## TaZr2W3C3 (P3m1)
PET-OMat-S (machine-learned potential) results
unit cell volume (9 atoms): 126.8 Å³

## LiScHf2N4 (I-4m2)
r2SCAN results
cell volume V: 178.9 Å³
number of atoms in the cell: 16

## Hf2TiNbN4 (R3m)
PBEsol results
unit cell volume (hexagonal axes): 256.0 Å³
number of formula units Z: 3

## TiMo2H6 (Immm)
r2SCAN results
unit-cell volume: 127.3 Å³
number of atoms in the cell: 18

## Ir2CuB2 (I4/mmm)
r2SCAN results
cell volume (10 atoms): 108.2 Å³

## CaSeO4 (I41/a)
r2SCAN+rVV10 results
cell volume: 292.8 Å³
number of atoms in the cell: 24

## LaMnBiO6 (P312)
LDA results
remark: not the ground state
unit-cell volume (Z = 1): 121.5 Å³

## In3AlAs3P (Pmm2)
PBEsol results
unit cell volume: 207.7 Å³
number of formula units Z: 1

## nickel (Im-3m)
PBEsol results
cell volume: 21.21 Å³
number of atoms in the cell: 2

## Pb2ZrSnO6 (Pmm2)
SevenNet-0 (machine-learned potential) results
volume of the conventional unit cell (Z = 1): 147.5 Å³

## PbCdOCl2 (P2_1/c)
r2SCAN results
unit-cell volume: 459.3 Å³
number of formula units Z: 4
volume per atom: 22.97 Å³

## AgAlSnS4 (Imma)
r2SCAN+rVV10 results
unit-cell volume: 570.9 Å³
number of atoms in the cell: 28

## Zr2TaAu (P4/mmm)
EAM (force field) results
cell volume V: 83.84 Å³
number of formula units Z: 1
volume per atom: 20.96 Å³

## La2YO2 (I4/mmm)
MACE-MPA-0 (machine-learned potential) results
unit cell volume (10 atoms): 285.0 Å³

## TaZnBi (I4/mmm)
r2SCAN results
conventional cell volume (12 atoms): 249.9 Å³

## KCuCoF6 (P4/nmm)
r2SCAN+U results
conventional cell volume (18 atoms): 245.7 Å³

## tantalum mononitride (Pm-3m)
mBEEF results
conventional cell volume: 74.26 Å³
number of atoms in the cell: 6

## Ge4Se (Cmcm)
r2SCAN+rVV10 results
cell volume (Z = 4): 473.4 Å³
volume per atom: 23.67 Å³

## NbB4 (Immm)
r2SCAN results
volume of the conventional unit cell (10 atoms): 91.18 Å³

## ordered CaZnGe0.5Sn0.5 (P-6m2)
SCAN+rVV10 results
unit cell volume: 137.5 Å³
number of atoms in the cell: 6

## La2NiInO6 (P2_1/c)
r2SCAN+U results
conventional cell volume (20 atoms): 257.0 Å³

## SbTe (I4/mmm)
PET-OMat-S (machine-learned potential) results
conventional cell volume: 263.0 Å³
number of formula units Z: 4

## Mo2Au2CO2 (R-3m)
r2SCAN results
unit cell volume (hexagonal axes, Z = 6): 541.4 Å³

## Hf3NbCN3 (Pm-3m)
PET-OMAD-S (machine-learned potential) results
volume of the conventional unit cell: 90.93 Å³
number of atoms in the cell: 8